DFT results

r2SCAN+U predicts that the (10-11) surface of CoTiO3 (R-3) (ending in O over Co, from the bulk band edges) has a surface electron affinity of 3.44 eV. HSE06 gives the ZnBe₃O₄ (110) surface (I-42m, no. 121) (ZnBeO₂ termination above O, from the bulk band edges) a surface electron affinity of 0.56 eV. HSE06 predicts that the LiSrP (10-11) surface (P6₃/mmc, no. 194) (a half-occupied layer of Sr termination above Li, from the bulk band edges) has a surface electron affinity of 0.54 eV. PBEsol gives a (11-20)-oriented slab of TlCdInBr₆ (about 10 Å thick) an electron affinity of 4.14 eV. HSE06 predicts that the BiSc₂IrO₈ (010) surface (Cmmm, no. 65) (2 O termination above BiSc₂IrO₄, from the bulk band edges) has a surface electron affinity of 5.70 eV. r2SCAN gives the V₂Fe₃Ge₂ (01-12) surface (R3m, no. 160) (a half-occupied layer of Fe termination above 2 V, from the bulk band edges) a surface electron affinity of 3.77 eV. r2SCAN gives the Y₂(SO₄)₃ (10-14) surface (R-3c, no. 167) (YO₂ termination above O, from the bulk band edges) a surface electron affinity of 1.07 eV. r2SCAN gives the Ta₂Ni₃S₈ (100) surface (Pbam, no. 55) (S termination above Ni, S, S, Ta and S, from the bulk band edges) a surface electron affinity of 5.03 eV. HSE06 predicts that the Rh2O3(III)-type In₂O₃ (001) surface (O termination above In and O, from the bulk band edges) has a surface electron affinity of 4.51 eV. In experiments on In2O3 (Ia-3), the surface electron affinity is 4.5 eV. HSE06 gives the Zr(SO₄)₂ (001) surface (Pnma, no. 62) (a half-occupied layer of O termination above O, SO₂, O, Zr, S, O, 2 O, 2 O, O, S, Zr, O, SO₂, O and 2 O, from the bulk band edges) a surface electron affinity of 4.13 eV. r2SCAN predicts that the scheelite LuNbO₄ (001) surface (2 O termination above LuNb, from the bulk band edges) has a surface electron affinity of 3.62 eV. r2SCAN+rVV10 gives the BaSrCa₂Te₄ (111) surface (P2/m, no. 10) (BaSrCa₂Te₄ termination above BaSrCa₂Te₄, from the bulk band edges) a surface electron affinity of 2.75 eV.